## Ga₂Ti₂O₇ (P2₁/c)
r2SCAN meta-GGA results
bulk modulus: 73.1 GPa

## FePSe (P2₁/c)
r2SCAN meta-GGA results
bulk modulus: 148 GPa

## Ti₆Cr₇ (R3̄m)
r2SCAN meta-GGA results
bulk modulus: 173 GPa

## Pb₉(ClO₄)₂F₁₆ (R3̄)
r2SCAN+rVV10 results
bulk modulus: 47.1 GPa

## Sc₅Sn₃P (P6₃/mcm)
r2SCAN meta-GGA results
bulk modulus: 71.6 GPa

## HoZrSb (I4/mmm)
r2SCAN+rVV10 results
bulk modulus: 85.5 GPa

## La₃SbAsO (P2₁/m)
r2SCAN+rVV10 results
bulk modulus: 55.4 GPa